Calculations on Ca2GaTaO6 (P21/c) with PBE yield a cell volume V (Z = 2) of 236.2 Å³ and a volume per atom of 11.81 Å³.